DFT results

tetragonal BaZnBi2 in I4/mmm, (118) facet / DFT (PBEsol) / work function: 3.5 eV
Ba2TcO4 in I4/mmm / r²SCAN shifted to the HSE06 gap / n_∞: 2.26 / electronic dielectric constant: 5.12 / index of refraction at 589 nm: 2.40 / optical anisotropy Δn in the long-wavelength limit: 0.128 / birefringence at 589 nm: 0.229 / Abbe number: 9.9
Hf4TiS5Se5 in P3m1, +2% biaxial strain in the (0001) plane, other dimensions held / r²SCAN+D3(BJ) / mean nearest-neighbor separation: 2.586 Å / smallest first-neighbour distance of selenium: 2.622 Å / longest Se bond length in the first coordination shell: 2.676 Å
forsterite (Mg2SiO4) in Pnma, (110) surface, ending in 2 O over SiO / r2SCAN meta-GGA / γ_surf: 2.0 J/m^2
Cs2BiSb2 in Fmmm / HSE06 hybrid DFT / calculated band-gap energy: 0.4 eV
cubic LiInRh4O8 in F-43m / r2SCAN meta-GGA / static dielectric constant κ: 11
tetragonal MnNi2Al3 in P4/mmm / r2SCAN meta-GGA (remark: doubtful; without LO-TO splitting) / highest phonon wavenumber at q = 0 (without LO–TO splitting): 352 cm-1
triclinic C28H32Cl2MnN8O2 in P-1 / r²SCAN+rVV10 / elastic constant C45: -2.0 GPa / elastic constant C46: 1.3 GPa / elastic constant C56: -1.3 GPa
KMoO3(IO3) in P21/c / r2SCAN meta-GGA / energy above the convex hull: 0.0 meV atom⁻¹ / cohesive energy E_c: 4.25 eV per atom / volumetric mass density: 4.22 g/cc / formation energy E_f calculated with spin–orbit coupling (SOC): -1.488 eV per atom
cubic Rb2PdF6 in Fm-3m / r2SCAN meta-GGA / conduction-band Fröhlich electron–phonon coupling constant: 9.86 / Fröhlich coupling constant α for holes: 22.0 / average longitudinal optical (LO) phonon energy: 22 meV
non-crystalline Se0.396S0.214Sb0.2Si0.19 / HSE06 hybrid DFT (remark: a learned potential made the glass) / calculated energy gap excluding band tails: 2.477 eV
Bi(0001)/ML PdSe2 contact / r²SCAN+rVV10 / unrelaxed interfacial cleavage energy: 0.415 J/m^2 / height of the monolayer above the substrate surface: 2.66 Å / contact work function: 4.23 eV / vacuum-level shift ΔE_vac upon sheet adsorption: 0.328 eV